* trigonal In<sub>3</sub>PBi<sub>2</sub> in P3m1: rMS-RPBEl unit cell volume (6 atoms) 207.5 Å³
* monoclinic Gd<sub>2</sub>Ca<sub>2</sub>O<sub>5</sub> in C2/m: r²SCAN unit cell volume 1538 Å³, number of formula units Z 12
* cubic GaLa<sub>3</sub>C in Pm-3m: HSE unit cell volume 140.4 Å³, number of atoms in the cell 5, volume per atom 28.09 Å³
* LiMgPdSn-type CoFeMnSi: GGA-PBE unit cell volume 175.6 Å³, number of atoms in the cell 16, volume per atom 10.97 Å³
* Pd3CuZn5 in I4mm: r²SCAN unit cell volume 245.5 Å³, number of atoms in the cell 18
* cubic germanium telluride: r²SCAN unit cell volume 213.4 Å³, number of formula units Z 4
* PdTeI4 in P21/c: optB86b-vdW unit cell volume (Z = 2) 430.0 Å³
* spinel cadmium indium selenide: r²SCAN unit cell volume 1500 Å³, number of formula units Z 8, volume per atom 26.78 Å³
* monoclinic Zn<sub>4</sub>CaBa<sub>3</sub>Ge<sub>4</sub> in C2/m: GGA-PBEsol unit cell volume 608.0 Å³, number of atoms in the cell 24
* hexagonal Mg<sub>38</sub>TeSe<sub>31</sub>S<sub>6</sub> in P-6: r²SCAN unit cell volume 1539 Å³, number of atoms in the cell 76, volume per atom 20.25 Å³
* tetragonal TaScBa<sub>2</sub>O<sub>6</sub> in P4/mmm: MACE-MPA-0 (machine-learned potential) unit cell volume 145.0 Å³, number of atoms in the cell 10
* Sc4SiSb in C2/c: r²SCAN unit cell volume 523.0 Å³, number of atoms in the cell 24
* ScGaN2 in P3m1: GGA-PBEsol unit cell volume (4 atoms) 51.15 Å³, volume per atom 12.79 Å³
* monoclinic TaTi<sub>2</sub>Zr<sub>3</sub>N<sub>6</sub> in C2/m: GGA-PBEsol unit cell volume (24 atoms) 257.4 Å³
* tetragonal Cu<sub>4</sub>Rh<sub>2</sub>Sr in I4/mmm: r²SCAN unit cell volume 212.7 Å³, number of atoms in the cell 14
* cubic Al<sub>2</sub>FeTi in F-43m: HSE unit cell volume 209.4 Å³, number of formula units Z 4